Computed values

Within PET-OMat-S (machine-learned potential), NiIn5 (I4/mcm) is found to have a unit cell volume (Z = 4) of 552.2 Å³.